formula & symmetry & case & method & remark & result \\
\hline
Hf8Co2Pt intermetallic & C2/m, monoclinic & - & DFT (r2SCAN) & - & cell volume per atom 19.4 Å³/atom \\
scheelite-type ScVO4 & I41/a & - & DFT (r2SCAN) & - & vib. free energy (50 K) 75 meV per atom; vib. free energy (100 K) 74 meV per atom; vib. free energy (200 K) 67 meV per atom; vib. free energy (298 K) 53 meV per atom; vib. free energy (600 K) -24 meV per atom; vib. free energy (1000 K) -181 meV per atom \\
Cu2HgSiTe3S & Cm & Hg vacancy & r2SCAN+rVV10 with HSE06 band edges & - & acceptor ionization energy (0/-) 0.02 eV; (0/-) thermodynamic transition level below the conduction band edge 0.77 eV; (-/2-) thermodynamic transition level above the valence band edge 0.09 eV; (-/2-) thermodynamic transition level below the conduction band edge 0.70 eV \\
Sr3Sn2N2 (strontium tin nitride) & I4/mmm, tetragonal & - & DFT (r2SCAN) & - & reflectivity at 450 nm 36 %; reflectivity at 550 nm 30 %; reflectivity at 633 nm 31 %; reflectivity at 650 nm 34 % \\
Ca2LaCu2Zn2Si4 & Immm, orthorhombic & - & DFT (r2SCAN) & - & theoretical E_gap 0.00 eV \\
Al4P3N & R3m, rhombohedral & - & DFT (PBEsol) & - & minimum optical phonon frequency ω_min at the Γ point (imaginary modes negative) 78.18 cm-1 \\
Nd4TiSn3O14 (neodymium titanium tin oxide) & R-3m, rhombohedral & (20-25) surface plane & DFT (r2SCAN) & may be polar & specific surface energy 1.49 J/m² \\
Ca2Zn4Ga3Sn intermetallic & P-4m2, tetragonal & - & DFT (r2SCAN) & - & Ca 3d partial density of states at the Fermi level per eV per Ca atom 0.27; Zn 3d partial density of states at the Fermi level per eV per Zn atom 0.012; Ga 4s partial density of states at the Fermi level per eV per Ga atom 0.042; Ga 4p partial density of states at the Fermi level per eV per Ga atom 0.49; Sn 5s partial density of states at the Fermi level per eV per Sn atom 0.042; Sn 5p partial density of states at the Fermi level per eV per Sn atom 0.27 \\